Computed values

When ordered WS<sub>0.5</sub>Se<sub>1.5</sub> (space group No. 156) is calculated with LAK (remark: doubtful: it includes the strain energy of another functional's geometry), the energy relative to the Imm2 order is 4.407 meV/atom.